Cu3Al with Ag on 9 of 18 Cu sites and Zn on 3 of 6 Al sites / r2SCAN (remark: it fails the test of stability) / volume change relative to the constituent elements -1.61 % / formation energy relative to the pure elements -0.0393 eV/atom / energy relative to competing phases 0.081 eV/atom
W2Ta8Ti (#12) / r2SCAN / energy above the convex hull 23 meV atom⁻¹ / E_coh 7.69 eV per atom / total DOS at the Fermi energy 1.03 per eV per atom / bare linear specific-heat coefficient γb 26.7 mJ/(mol K²) / calculated density 16.06 g/cm^3 / energy of formation including the spin-orbit interaction -0.025 eV per atom
NASICON Ti2P3O12 / r2SCAN / energy above the convex hull 55 meV atom⁻¹ / E_coh 5.77 eV per atom / total DOS at the Fermi energy 0.43 per eV per atom / bare linear specific-heat coefficient γb 17.2 mJ/(mol K²) / calculated density 2.72 g/cm^3
RuWV (#129), (100) facet, film thickness 6.1 Å / PBEsol+DMFT / γ 10.383 mJ/(mol K²)